Simulation summary

monoclinic HfZrO$_{4}$(001) [ferroelectric hafnia (100)]/SiO$_{2}$(001) [P4$_{1}$2$_{1}$2] heterojunction by r²SCAN+rVV10 with HSE06 band edges -> valence offset (film less substrate) 1.61 eV, conduction offset (film less substrate) -0.23 eV
RuIn$_{3}$(001)/tetragonal HfO$_{2}$(001) heterojunction by r²SCAN+rVV10 with HSE06 band edges -> valence offset (film less substrate) 4.72 eV, conduction offset (film less substrate) -1.03 eV
Bi$_{2}$S$_{3}$(100)/PoO$_{2}$(110) heterojunction by r²SCAN+rVV10 with HSE06 band edges -> valence offset (film less substrate) 0.68 eV
Fm-3m CaTe(100) on Ia-3 Sc2O3(100) by r²SCAN+rVV10 with HSE06 band edges -> valence offset (film less substrate) 3.62 eV, conduction offset (film less substrate) -0.0432 eV
Pm-3m CsAu(110) on P63mc CdS(11-20) by r²SCAN+rVV10 with HSE06 band edges -> valence offset (film less substrate) 1.46 eV, conduction offset (film less substrate) 0.33 eV
trigonal La$_{2}$O$_{3}$(0001)/KSmS$_{2}$(0001) heterojunction by r²SCAN+rVV10 with HSE06 band edges (remark: 4f levels left out) -> valence offset (film less substrate) -1.91 eV, conduction offset (film less substrate) 0.274 eV
Ba$_{3}$In$_{2}$O$_{6}$(001)/GaS(0001) heterojunction by r²SCAN+rVV10 with HSE06 band edges -> valence offset (film less substrate) 0.76 eV, conduction offset (film less substrate) 0.60 eV
GeS(100)/monoclinic Al$_{2}$O$_{3}$(100) heterojunction by r²SCAN+rVV10 with HSE06 band edges -> valence offset (film less substrate) 2.64 eV, conduction offset (film less substrate) -2.31 eV